{"formula": "Rb3NaCe3Se8", "sg": "R-3m", "xc": "r2SCAN+rVV10", "EFG Vzz (Rb) [×10²¹ V/m²]": -4.09, "EFG asymmetry (Rb)": 0.77, "magnitude of e²qQ/h at the Rb site [MHz]": 13.2, "highest nuclear quadrupole resonance frequency of rubidium [MHz]": 7.23, "EFG Vzz (Na) [×10²¹ V/m²]": 0.33, "EFG asymmetry (Na)": 0.00}
{"formula": "GeAs4Se7", "sg": "P-3m1, no. 164", "xc": "r2SCAN+rVV10", "EFG Vzz (Ge) [×10²¹ V/m²]": 0.31, "EFG asymmetry (Ge)": 0.00, "magnitude of e²qQ/h at the Ge site [MHz]": 1.45, "highest nuclear quadrupole resonance frequency of germanium [MHz]": 0.242}
{"formula": "Ba8RhCuAu2", "sg": "P2/m", "xc": "r2SCAN", "EFG Vzz (Rh) [×10²¹ V/m²]": -1.15, "EFG asymmetry (Rh)": 0.66, "EFG Vzz (Cu) [×10²¹ V/m²]": -1.49, "EFG asymmetry (Cu)": 0.97, "magnitude of e²qQ/h at the Cu site [MHz]": 7.93, "highest nuclear quadrupole resonance frequency of copper [MHz]": 4.54}
{"formula": "Ca2Au4Al5", "sg": "Fmmm", "xc": "r2SCAN", "EFG Vzz (Ca) [×10²¹ V/m²]": 2.82, "EFG asymmetry (Ca)": 0.38, "magnitude of e²qQ/h at the Ca site [MHz]": 2.78, "highest nuclear quadrupole resonance frequency of calcium [MHz]": 0.587}
{"formula": "intermetallic La2Zn3Ga4Sn", "sg": "P-4m2, no. 115", "xc": "r2SCAN", "EFG Vzz (La) [×10²¹ V/m²]": 4.96, "EFG asymmetry (La)": 0.67, "magnitude of e²qQ/h at the La site [MHz]": 24.7, "highest nuclear quadrupole resonance frequency of lanthanum [MHz]": 5.05, "EFG Vzz (Sn) [×10²¹ V/m²]": -10.6, "EFG asymmetry (Sn)": 0.00}
{"formula": "scandium bismuth antimonide Sc4BiSb2", "sg": "I-42d, no. 122", "xc": "r2SCAN", "EFG Vzz (Sc) [×10²¹ V/m²]": 0.69, "EFG asymmetry (Sc)": 0.74, "magnitude of e²qQ/h at the Sc site [MHz]": 3.67, "highest nuclear quadrupole resonance frequency of scandium [MHz]": 0.740, "EFG Vzz (Bi) [×10²¹ V/m²]": 10.7, "EFG asymmetry (Bi)": 0.00}
{"formula": "Ta2Co3Ir3", "sg": "Pmmm", "xc": "r2SCAN", "EFG Vzz (Ta) [×10²¹ V/m²]": 5.01, "EFG asymmetry (Ta)": 0.94, "magnitude of e²qQ/h at the Ta site [MHz]": 384, "highest nuclear quadrupole resonance frequency of tantalum [MHz]": 74.5}
{"formula": "intermetallic Mg5In2Sn2", "sg": "C2/m, no. 12", "xc": "r2SCAN", "EFG Vzz (In) [×10²¹ V/m²]": -6.85, "EFG asymmetry (In)": 0.58, "magnitude of e²qQ/h at the In site [MHz]": 128, "highest nuclear quadrupole resonance frequency of indium [MHz]": 20.7, "EFG Vzz (Sn) [×10²¹ V/m²]": -5.06, "EFG asymmetry (Sn)": 0.66}
{"formula": "copper indium titanium selenide CuInTiSe3", "sg": "P2_1/m, no. 11", "xc": "r2SCAN", "EFG Vzz (Cu) [×10²¹ V/m²]": 1.76, "EFG asymmetry (Cu)": 0.15, "magnitude of e²qQ/h at the Cu site [MHz]": 9.37, "highest nuclear quadrupole resonance frequency of copper [MHz]": 4.70, "EFG Vzz (In) [×10²¹ V/m²]": 3.94, "EFG asymmetry (In)": 0.24}
{"formula": "UI2F", "sg": "R3m, no. 160", "xc": "r2SCAN+rVV10", "EFG Vzz (F) [×10²¹ V/m²]": -5.60, "EFG asymmetry (F)": 0.03}
{"formula": "Ag2Te3Se4", "sg": "C2/c, no. 15", "xc": "r2SCAN+rVV10", "EFG Vzz (Ag) [×10²¹ V/m²]": -2.27, "EFG asymmetry (Ag)": 0.53}
{"formula": "intermetallic Ba3Ga4Al2", "sg": "C2/m, no. 12", "xc": "r2SCAN", "EFG Vzz (Al) [×10²¹ V/m²]": 0.57, "EFG asymmetry (Al)": 0.25, "magnitude of e²qQ/h at the Al site [MHz]": 2.04, "highest nuclear quadrupole resonance frequency of aluminum [MHz]": 0.604}
{"formula": "Sr2YTaO6", "sg": "Fm-3m", "xc": "r2SCAN", "EFG Vzz (Sr) [×10²¹ V/m²]": 0.00, "EFG Vzz (Y) [×10²¹ V/m²]": 0.00, "EFG Vzz (Ta) [×10²¹ V/m²]": 0.00, "EFG Vzz (O) [×10²¹ V/m²]": -2.01, "EFG asymmetry (O)": 0.00, "magnitude of e²qQ/h at the O site [MHz]": 1.25}
{"formula": "intermetallic Ca2Au4ZnGa3", "sg": "P-4m2, no. 115", "xc": "r2SCAN", "EFG Vzz (Ca) [×10²¹ V/m²]": 0.87, "EFG asymmetry (Ca)": 0.04, "magnitude of e²qQ/h at the Ca site [MHz]": 0.856, "highest nuclear quadrupole resonance frequency of calcium [MHz]": 0.183, "EFG Vzz (Zn) [×10²¹ V/m²]": -0.17, "EFG asymmetry (Zn)": 0.00}
{"formula": "NaLaCo4P4", "sg": "P4/mmm", "xc": "r2SCAN", "EFG Vzz (Na) [×10²¹ V/m²]": -0.44, "EFG asymmetry (Na)": 0.00, "magnitude of e²qQ/h at the Na site [MHz]": 1.10, "highest nuclear quadrupole resonance frequency of sodium [MHz]": 0.548, "EFG Vzz (La) [×10²¹ V/m²]": -4.29, "EFG asymmetry (La)": 0.00}
{"formula": "LaRhAsO", "sg": "P4/nmm, no. 129", "xc": "r2SCAN", "EFG Vzz (La) [×10²¹ V/m²]": 5.57, "EFG asymmetry (La)": 0.00, "magnitude of e²qQ/h at the La site [MHz]": 27.8, "highest nuclear quadrupole resonance frequency of lanthanum [MHz]": 5.95, "EFG Vzz (Rh) [×10²¹ V/m²]": 1.38, "EFG asymmetry (Rh)": 0.00}
{"formula": "RaEu2NiO5", "sg": "Immm", "xc": "r2SCAN+U", "EFG Vzz (Ra) [×10²¹ V/m²]": -26.0, "EFG asymmetry (Ra)": 0.92, "EFG Vzz (Ni) [×10²¹ V/m²]": -10.7, "EFG asymmetry (Ni)": 0.03, "magnitude of e²qQ/h at the Ni site [MHz]": 41.8, "highest nuclear quadrupole resonance frequency of nickel [MHz]": 20.9}
{"formula": "BaLaPtTe3", "sg": "Cmcm", "xc": "r2SCAN+rVV10", "EFG Vzz (Ba) [×10²¹ V/m²]": -3.15, "EFG asymmetry (Ba)": 0.03, "magnitude of e²qQ/h at the Ba site [MHz]": 18.0, "highest nuclear quadrupole resonance frequency of barium [MHz]": 8.99, "EFG Vzz (La) [×10²¹ V/m²]": -1.92, "EFG asymmetry (La)": 0.70}
{"formula": "titanium tin nitride Ti6SnN", "sg": "R-3m, no. 166", "xc": "r2SCAN", "EFG Vzz (Ti) [×10²¹ V/m²]": -4.38, "EFG asymmetry (Ti)": 0.66, "magnitude of e²qQ/h at the Ti site [MHz]": 26.2, "highest nuclear quadrupole resonance frequency of titanium [MHz]": 5.35, "EFG Vzz (Sn) [×10²¹ V/m²]": 8.34, "EFG asymmetry (Sn)": 0.00}
{"formula": "intermetallic SrCaZn", "sg": "P4/nmm, no. 129", "xc": "r2SCAN", "EFG Vzz (Sr) [×10²¹ V/m²]": -0.84, "EFG asymmetry (Sr)": 0.00, "magnitude of e²qQ/h at the Sr site [MHz]": 6.21, "highest nuclear quadrupole resonance frequency of strontium [MHz]": 1.04, "EFG Vzz (Ca) [×10²¹ V/m²]": 0.80, "EFG asymmetry (Ca)": 0.00}
{"formula": "cesium scandium neptunium telluride Cs3Sc2NpTe6", "sg": "C2/m, no. 12", "xc": "r2SCAN+rVV10", "EFG Vzz (Sc) [×10²¹ V/m²]": 0.137, "EFG asymmetry (Sc)": 0.41, "magnitude of e²qQ/h at the Sc site [MHz]": 0.730, "highest nuclear quadrupole resonance frequency of scandium [MHz]": 0.154}
{"formula": "Pb3Zn3WO6(PO4)2", "sg": "P321", "xc": "r2SCAN", "EFG Vzz (Pb) [×10²¹ V/m²]": -28.3, "EFG asymmetry (Pb)": 0.59, "EFG Vzz (Zn) [×10²¹ V/m²]": -5.03, "EFG asymmetry (Zn)": 0.66, "magnitude of e²qQ/h at the Zn site [MHz]": 14.8, "highest nuclear quadrupole resonance frequency of zinc [MHz]": 4.15}
{"formula": "C11H17N3O4S", "sg": "P-1", "xc": "r2SCAN+rVV10", "EFG Vzz (S) [×10²¹ V/m²]": 21.5, "EFG asymmetry (S)": 0.47, "magnitude of e²qQ/h at the S site [MHz]": 36.1, "highest nuclear quadrupole resonance frequency of sulfur [MHz]": 18.7}
{"formula": "K3Tl3PbO8", "sg": "R-3m", "xc": "r2SCAN", "EFG Vzz (K) [×10²¹ V/m²]": -3.52, "EFG asymmetry (K)": 0.56, "magnitude of e²qQ/h at the K site [MHz]": 5.14, "highest nuclear quadrupole resonance frequency of potassium [MHz]": 2.70, "EFG Vzz (Tl) [×10²¹ V/m²]": 14.8, "EFG asymmetry (Tl)": 0.03}